| Compound | Symmetry | Case | Theory | Remark | Result |
|---|---|---|---|---|---|
| ordered Hf0.5Ti0.5Se2 | Cm | - | r2SCAN+D3(BJ) | - | atomic volume 24 Å3/atom |
| Sr3C3Te | P-6m2 | - | r2SCAN shifted to the HSE06 gap | - | calculated onset–gap separation (E_onset − E_gap) 0.65 eV; direct-transition absorption onset at α = 10 × 10⁴ cm⁻¹ 2.40 eV; direct absorption coefficient at 589 nm 0.00 per μm; ideal PCE at 0.5 μm absorber thickness (direct transitions only) 10.2 % |
| Ba4ZnIn3 | P4/mmm | - | DFT-r2SCAN | - | resistivity × MFP, worst axis 28.7 ×10⁻¹⁶ Ω m² |
| Cu4SnGeS6 | Cm | +3% biaxial strain in the (100) plane, other dimensions held | DFT-PBEsol | without LO-TO splitting | highest-frequency Γ mode without LO–TO splitting 333 cm⁻¹ |
| Ca2AgSi3 | Fmmm | - | DFT-r2SCAN | - | mean Bader effective charge QB of Ca 1.42 e; mean Bader effective charge QB of Ag -0.80 e; mean Bader effective charge QB of Si -0.68 e |
| ZrOS | P213 | (111) surface, ending in 3 S over 3 Zr, from the bulk band edges | DFT-r2SCAN | - | CBM depth below vacuum 4.3 eV |
| Zr4Rh2N | Fd-3m | - | DFT-r2SCAN | - | elongation of the equilibrium morphology 1; Wulff shape flatness 1; ⟨γ⟩_Wulff 2.08 J/m^2; formation energy at a particle size of 5 nm -0.839 eV atom⁻¹; ECS sphericity 0.99 |
| Sr2MgSn | Fm-3m | - | DFT-r2SCAN | - | absorption cross section per unit volume of a small sphere in water from 400 to 700 nm 18 μm²/μm³; absorption cross section per unit volume of a small sphere in water from 700 to 1350 nm 6.7 μm²/μm³ |
| Ti3Te2 | I4/mmm | - | DFT-PBEsol | - | E_f -0.6 eV atom⁻¹ |
| TlHF2 | C2/m | - | DFT-HSE06 | doubtful | harmonic average of the effective mass of holes over crystal directions 2.814 m₀ |
| YCuSnSe2S | Cmcm | holes in the valence band | r2SCAN + SOC | - | peak thermoelectric power factor per relaxation time at 300 K 12 ×10¹⁰ W/(m K² s); peak thermoelectric power factor per relaxation time at 600 K 29 ×10¹⁰ W/(m K² s); peak thermoelectric power factor per relaxation time at 900 K 44 ×10¹⁰ W/(m K² s) |
| BaCeAuTeSe2 | Cmcm | - | r2SCAN+rVV10 | - | Se 4p-band center vs. VBM (occupied states) -2.88 eV |